* hexagonal Mn<sub>4</sub>Sb<sub>3</sub>Te [P-6m2]: DFT-r2SCAN (remark: the magnetic order is undecided) net magnetization 0.0 μB per atom
* Ba4Nb2WMoO12 [I41/amd]: DFT-r2SCAN net magnetization 0.0 μB per atom
* monoclinic LiAlH<sub>2</sub> [C2/c]: DFT-r2SCAN net magnetization 0.0 μB per atom
* TeO2 [P-421m]: DFT-PBEsol net magnetization 0.0 μB per atom